{"formula": "1L-platinum ditelluride/1L-ZrSeS", "xc": "r2SCAN+rVV10", "remark": "unreliable, as it has next to no gap", "interlayer binding energy [meV/Å²]": 14.5, "separation between the two sheets [angstrom]": 3.48, "interfacial dipole shift [eV]": -0.328}
{"formula": "1L-zirconium disulfide/1L-hafnium nitride iodide", "xc": "r2SCAN+rVV10", "interlayer binding energy [meV/Å²]": 14.7, "separation between the two sheets [angstrom]": 3.55, "interfacial dipole shift [eV]": 0.136}
{"formula": "1L-hafnium disulfide/1L-palladium disulfide", "xc": "r2SCAN+rVV10", "interlayer binding energy [meV/Å²]": 14.4, "separation between the two sheets [angstrom]": 3.23, "interfacial dipole shift [eV]": 0.0769}
{"formula": "1L-zirconium nitride chloride/1L-lead iodide", "xc": "r2SCAN+rVV10", "interlayer binding energy [meV/Å²]": 9.59, "separation between the two sheets [angstrom]": 3.53, "interfacial dipole shift [eV]": -0.0301}
{"formula": "1L-carbon monofluoride/1L-hafnium triselenide", "xc": "r2SCAN+rVV10", "interlayer binding energy [meV/Å²]": 13.9, "separation between the two sheets [angstrom]": 3.15}
{"formula": "1L-tin diselenide/1L-hafnium triselenide", "xc": "r2SCAN+rVV10", "interlayer binding energy [meV/Å²]": 14.4, "separation between the two sheets [angstrom]": 3.54, "interfacial dipole shift [eV]": 0.0921}
{"formula": "1L-tungsten sulfoselenide/1L-PtTeSe", "xc": "r2SCAN+rVV10", "interlayer binding energy [meV/Å²]": 16.13, "separation between the two sheets [angstrom]": 3.362, "interfacial dipole shift [eV]": -0.047}
{"formula": "PbI2 on MoSe2", "xc": "r2SCAN+rVV10", "interlayer binding energy [meV/Å²]": 11.8, "separation between the two sheets [angstrom]": 3.66, "interfacial dipole shift [eV]": -0.0643}
{"formula": "WSe2 on BiBrTe", "xc": "r2SCAN+rVV10", "interlayer binding energy [meV/Å²]": 14.0, "separation between the two sheets [angstrom]": 3.66, "interfacial dipole shift [eV]": -0.0142}